Simulation summary

At the PBEsol level, Cs$_2$MoCl$_5$ (P4/mmm) (remark: not the ground state) shows a magnetic moment of 3.00 μB/formula unit. According to r²SCAN, Fe$_5$Sb$_4$ (P6$_3$/mmc) has a magnetic moment of 12.77 μB/formula unit. At the r²SCAN level, CaAl2O4 (P21) shows a magnetic moment of 0.00 μB/formula unit. According to r²SCAN, LaPt$_2$Si$_2$ (P4/nmm) has a magnetic moment of 0.00 μB/formula unit.